According to r²SCAN, Al₄PtRhSr₂ in Amm2 has a lightness (L*) of 75, a CIE a* of 5, a colour coordinate b* of 14 and a metric chroma C*_ab of 15.
At the r²SCAN level, Rh₄YCaGe₄ in P4/mmm shows an electric field gradient V_zz at Ca of -1.82 ×10²¹ V/m², an asymmetry parameter η of the Ca EFG tensor of 0.00, an absolute value of eQV_zz/h at the calcium nucleus of 1.80 MHz, a maximum calcium nuclear quadrupole resonance (NQR) frequency of 0.385 MHz, an electric field gradient V_zz at Y of -3.94 ×10²¹ V/m² and an asymmetry parameter η of the Y EFG tensor of 0.00.
At the r²SCAN level, Cu3Au-type Rh₃Hf shows a mean atoms-in-molecules (AIM) charge on Hf of 1.79 e and a mean atoms-in-molecules (AIM) charge on Rh of -0.60 e.
According to HSE, a Mg substitutional on Al (Mg(Al)) in AlZnSbTe in R3m has a (1-/0) level relative to the valence band maximum of 0.05 eV and a (1-/0) level's depth below the conduction band minimum of 2.00 eV.
At the r²SCAN+DMFT at 600 K with a fixed double counting, paramagnetic level, AlCoFe₆ in P4/mmm shows a band gap of the paramagnetic state from DMFT of 0.0 eV, a max. local √⟨m_z²⟩ (DMFT) of 2.46 μ_B and a largest PM-state long-lived site magnetic moment along one axis calculated with DMFT of 2.06 μ_B.
According to r²SCAN, AlIr₂Ta₂Sb in I4̄2d has an energy above the ground-state hull of 0.0 meV/atom, an atomisation energy per atom of 6.77 eV per atom, a crystallographic density D_x of 13.06 g cm⁻³ and a formation enthalpy with spin-orbit coupling of -0.720 eV per atom.
At the r²SCAN+rVV10 level, Bi₂Ge₃Te₆ in R3m (at 600 K) shows a heat-carrier mean free path (median) of 4.6 nm, a median speed of heat-carrying phonons of 1.1 km s⁻¹ and a median relaxation time of heat-carrying phonons of 4.0 ps.
At the r²SCAN level, SrSO₃ in P2₁/m shows a bulk modulus K of 64 GPa.
According to r²SCAN, CdZn2S2Te in Imm2 (on the lattice of MgZn2S2Te) has an average nearest-neighbour interatomic distance of 2.423 angstrom and an avg. NN distance at the Cd site (4 neighbors) of 2.639 angstrom.
According to r²SCAN shifted to the HSE06 gap, BaPdCm₂O₅ in P4/mbm has an optical absorption edge at 1 μm⁻¹ (direct transitions only) of 3.98 eV, a calculated E_onset − E_g of 0.31 eV, an optical absorption edge at 10 μm⁻¹ (direct transitions only) of 4.08 eV, an optical absorption coefficient for vertical transitions at a wavelength of 589 nm of 0.00 per μm and an ideal solar cell efficiency η (thickness L = 0.5 μm, direct absorption) of 0.1 %.
At the r²SCAN+rVV10 level, Sn₂Sr₅P₆ in Pbam shows a ΔE_f of -1.04 eV per atom.
At the r²SCAN level, amorphous Hf₀.₉La₀.₁O₁.₆₇N₀.₁₉ on top of 3C-SiC (remark: a learned potential made the glass; this method failed its lab check) shows an insulator mass density ρ of 8.786 g cm⁻³ and a high-frequency dielectric constant of the insulator of 4.426.
According to r²SCAN, ZrSe in Pnma has an atomic volume of 20.5 A^3/atom.
According to r²SCAN, Sr4Al6O12(SO4) in I-43m has an absolute value of eQV_zz/h at the aluminum nucleus of 5.58 MHz, a maximum aluminum nuclear quadrupole resonance (NQR) frequency of 1.67 MHz and an electric field gradient V_zz at S of 0.00 ×10²¹ V/m².
According to r²SCAN, Pd2C in C2/m has a crystallographic density D_x of 9.47 g cm⁻³, an energy above the lowest-energy combination of other phases of 81 meV/atom, an atomisation energy per atom of 5.19 eV per atom and an electronic density of states at the Fermi level N(E_F) of 0.26 per eV per atom.
According to r²SCAN+U, spodiosite-type CrCa₂O₄Cl has a per-atom electron population of the occupied Cr(3d) states of 3.9, an occupied Cr 3d band center relative to the valence band maximum of -4.94 eV, a per-atom electron population of the occupied Cl(3p) states of 5.7, an occupied Cl 3p band center relative to the valence band maximum of -2.89 eV, a per-atom electron population of the occupied O(2p) states of 5.0 and an occupied O 2p band center relative to the valence band maximum of -3.94 eV.